DFT results

formula & symmetry & functional & result \\
\hline
cubic RuZnBa$_2$O$_6$ & Fm$\bar{3}$m & r²SCAN & mean Bader basin volume V$_{Bader}$ of Ba 20.9 Å^3; mean Bader basin volume V$_{Bader}$ of Zn 8.5 Å^3; mean Bader basin volume V$_{Bader}$ of Ru 9.2 Å^3; mean Bader basin volume V$_{Bader}$ of O 12.0 Å^3 \\
CsLi3At4 & Pm & r2SCAN+rVV10 & mean Bader basin volume V$_{Bader}$ of Cs 41.9 Å^3; mean Bader basin volume V$_{Bader}$ of Li 4.3 Å^3; mean Bader basin volume V$_{Bader}$ of At 64.3 Å^3 \\